We ran r2SCAN meta-GGA on Mg5In6Bi [Immm] and found that its elastic modulus c44 is 4.5 GPa, its elastic modulus c55 is 13.0 GPa and its elastic modulus c66 is 7.2 GPa.